DFT results

[r²SCAN] Y2Zn16Al in R3m: partial DOS of Y 4d states at EF per eV and Y atom = 0.52, partial DOS of Zn 3d states at EF per eV and Zn atom = 0.005, partial DOS of Al 3p states at EF per eV and Al atom = 0.18
[HSE] ScN(100) [Fm-3m] deposited on GaN(10-10) [P63mc] (remark: this method missed its lab check): valence band offset Ev(ScN) − Ev(GaN) = 1.24 eV, conduction band offset Ec(ScN) − Ec(GaN) = -1.05 eV
[r²SCAN] BaCd2 in P6/mmm (remark: doubtful: it relaxed to a cell whose proportions differ from the given one's by over 8%): stiffness matrix element C13 = 19.76 GPa, stiffness matrix element C33 = 25.07 GPa, stiffness matrix element C44 = 7.76 GPa, Poisson's ratio (Voigt–Reuss–Hill average) = 0.344, longitudinal wave velocity of the polycrystalline aggregate = 2.571 km/s, transverse wave speed cT in a polycrystalline solid = 1.253 km/s
[HSE06+SOC] ordered Cd0.5Zn0.5S in Pna21, conduction electrons: largest ratio of power factor to scattering time at room temperature = 1.8 ×10¹⁰ W/(m K² s), largest ratio of power factor to scattering time at 600 K = 4.8 ×10¹⁰ W/(m K² s), largest ratio of power factor to scattering time at 900 K = 8.7 ×10¹⁰ W/(m K² s)